Simulation summary

Q: What does AMSET without the carriers' screening of phonons (r2SCAN's bands fitted to HSE06's, with spin-orbit coupling) give for Cd$_2$Se$_3$S in Pc?
A: The polar optical phonon (POP) fraction of intrinsic hole scattering at 600 K is 98 %, the p-type power factor anisotropy at 600 K (AMSET, best-axis peak over worst-axis value at the same doping) is 1.1, the maximum p-type power factor along the best axis at 600 K from AMSET is 19.9 μW/(cm K²), the p-type conductivity at p = 10¹⁹ cm⁻³ and 600 K (AMSET) is 25 S/cm and the AMSET carrier mobility at a p-type doping level of 10¹⁹ cm⁻³ and T = 600 K is 16 cm²/(V s).

Q: What does HSE06+SOC give for BaSr3Bi4O12 in P1?
A: The intrinsic conductivity per unit relaxation time (σ/τ) along the best-conducting principal axis at T = 600 K is 0.00083 ×10¹⁸ per Ω m s, the intrinsic conductivity per unit relaxation time (σ/τ) along the best-conducting principal axis at T = 900 K is 0.033 ×10¹⁸ per Ω m s, the undoped electrical conductivity over relaxation time along the second principal axis at 600 K is 0.00063 ×10¹⁸ per Ω m s, the undoped electrical conductivity over relaxation time along the second principal axis at 900 K is 0.027 ×10¹⁸ per Ω m s, the σ/τ (no doping, third principal direction, T = 600 K) is 0.00046 ×10¹⁸ per Ω m s and the σ/τ (no doping, third principal direction, T = 900 K) is 0.020 ×10¹⁸ per Ω m s.

Q: What does r2SCAN give for YSc$_6$Se$_8$ in P6$_3$mc?
A: The formation energy from the elements is -1.9 eV per atom.

Q: What does r2SCAN+U give for RbFe(CO$_3$)$_2$ in R$\bar{3}$?
A: The Curie–Weiss θ is -97 K.

Task: estimate the r2SCAN+D3(BJ) result for C16H10ZnN4O2 in P-1 (remark: doubtful: it relaxed to a cell whose proportions differ from the given one's by over 8%).
Answer: hole conductivity effective mass (directional harmonic mean) 2.292 mₑ, Voigt–Reuss–Hill shear modulus 7.21 GPa, aggregate Young's modulus Y (VRH) 18.88 GPa and Poisson's ratio (Hill) 0.310

Q: What does DD-RSH-CAM give for the point defect $\mathrm{Al_{Si}}$ in 2H-silicon carbide?
A: The acceptor ionization energy (0/-) is 0.16 eV and the acceptor level (0/-) below E$_c$ is 3.28 eV.
When SiC (4H, P63mc) is measured, the defect level above the valence band is 180 meV (for Al, acceptor, Hall effect). When SiC (6H, P63mc) is measured, the defect level above the valence band is 239 meV (for Al, acceptor).

Q: What does r2SCAN give for Zn$_2$GaAl$_6$ in C2/m?
A: The ⟨q$_{Bader}$⟩(Zn) is -0.46 e, the ⟨q$_{Bader}$⟩(Ga) is -0.76 e and the ⟨q$_{Bader}$⟩(Al) is 0.28 e.

Q: What does HSE06 give for Fr$_2$RbInI$_6$ in Fm$\bar{3}$m?
A: The theoretical E$_g$ (direct) is 2.44 eV, the bandgap calculated with spin–orbit coupling (SOC) is 2.22 eV and the theoretical SOC-corrected minimum direct gap is 2.22 eV.

Q: What does r2SCAN give for ScNiSi$_2$ in Immm?
A: The ⟨q$_{Bader}$⟩(Sc) is 1.57 e, the ⟨q$_{Bader}$⟩(Ni) is -1.12 e and the ⟨q$_{Bader}$⟩(Si) is -0.22 e.

Q: What does r2SCAN+rVV10 give for Y$_6$SnBi$_2$Te$_3$ in C2/m?
A: The bulk elastic modulus is 62 GPa.

Q: What does r2SCAN give for Y$_3$Sc$_4$Rh$_4$ in Immm?
A: The unscreened free-carrier plasma energy ħω_p is 2.43 eV, the lowest unscreened intraband plasma energy over electric-field directions is 2.05 eV, the lowest plasmon energy is 10.76 eV, the fraction of incident sunlight absorbed by an opaque specimen is 46 %, the daylight transmittance of a 10 nm film is 31 % and the hyperbolic bandwidth is 0.00 eV.

Task: estimate the r2SCAN+D3(BJ) result for Zr$_2$TiSe$_3$Te$_3$ in P3m1.
Answer: electronic density of states near the Fermi level (within about 0.2 eV) 0.245 states/eV per atom

Task: estimate the r2SCAN+rVV10 result for Rb$_3$PrTm$_2$Se$_6$ in C2/m.
Answer: first-neighbor distance r(Tm–Se) 2.85 angstrom, first-neighbor distance r(Pr–Se) 2.97 angstrom and first-neighbor distance r(Rb–Se) 3.34 angstrom

Q: What does r2SCAN give for BaEr2Si3O10 in P21/m?
A: The electron occupation of the 5p subshell per barium atom is 5.9, the occupied Ba 5p band center relative to the valence band maximum is -10.29 eV, the electron occupation of the 5d subshell per erbium atom is 1.2, the occupied Er 5d band center relative to the valence band maximum is -2.85 eV, the electron occupation of the 3p subshell per silicon atom is 0.9 and the occupied Si 3p band center relative to the valence band maximum is -4.00 eV.

Task: estimate the r2SCAN result for Ba$_2$UO$_5$ in C2/c.
Answer: zz component of the Ba electric-field-gradient tensor in its principal axis system 12.0 ×10²¹ V/m², (V$_{xx}$ − V$_{yy}$)/V$_{zz}$ at the Ba site 0.19, abs(C$_Q$) for Ba 68.6 MHz, highest pure quadrupole resonance frequency of barium 34.5 MHz, zz component of the U electric-field-gradient tensor in its principal axis system 39.9 ×10²¹ V/m² and (V$_{xx}$ − V$_{yy}$)/V$_{zz}$ at the U site 0.41

Task: estimate the r2SCAN+rVV10 shifted to the HSE06 gap result for BaBAsS$_4$ in Pnma.
Answer: refractive index in the long-wavelength limit 2.32, optical dielectric constant 5.38, refractive index at 589 nm 2.45, Δn (long-wavelength limit) 0.344, birefringence Δn at 589 nm 0.445 and constringence 13